First-principles data

Task: estimate the DFT-r2SCAN result for Ir6Zn3Al2Ga in #71 (+2.4% shear deformation between [001] and [010]).
Answer: nearest-neighbor distance averaged over all atoms 2.564 Å, minimum first-shell coordination distance d_min of Zn 2.558 Å and d_max from Zn to its first coordination shell 2.641 Å

Q: What does DFT-r2SCAN give for a (101)-oriented surface of YV2Al4 in #139 (12.3-Å-thick slab)?
A: The nearest-neighbor distance averaged over all atoms is 2.608 Å, the slab thickness between the outermost nuclei is 10.68 Å and the minimum nearest-neighbour distance is 2.303 Å.

Task: estimate the DFT-HSE06 result for a (010)-oriented surface of CuMoO4-III in #2 (4.8-Å-thick slab) (remark: not the ground state).
Answer: nearest-neighbor distance averaged over all atoms 1.782 Å, slab thickness between the outermost nuclei 4.587 Å and minimum nearest-neighbour distance 1.749 Å

Q: What does DFT-r2SCAN give for a (010)-oriented surface of Sr5SnSe6 in #12 (6.5-Å-thick slab)?
A: The nearest-neighbor distance averaged over all atoms is 3.060 Å, the slab thickness between the outermost nuclei is 4.373 Å and the minimum nearest-neighbour distance is 3.025 Å.